BaCdO2 in R-3m, No. 166
functional: LDA
calculated electronic band gap: 1.47 eV

LaZn(111) [Pm-3m] grown on HfS2(0001) [P-3m1]
functional: r²SCAN+rVV10
minimum interfacial distance: 2.76 Å
interfacial dipole: -2.65 eV